Simulation summary

We ran MACE-MPA-0+D3(BJ) (machine-learned potential) on hafnium germanate (space group Ima2) and found that its volume of the conventional unit cell is 646.3 Å³ and its number of formula units Z is 4.

When Fr4Br3I (space group Cmmm) is calculated with DFT-PBEsol, the volume of the conventional unit cell is 827.7 Å³ and the number of formula units Z is 2.

We ran r²SCAN+rVV10 on Ba2MgS3 (space group Pnma) and found that its volume of the conventional unit cell is 656.9 Å³ and its number of formula units Z is 4.

When cubanite (CuFe2S3) is calculated with r²SCAN0, the volume of the conventional unit cell (Z = 4) is 462.2 Å³.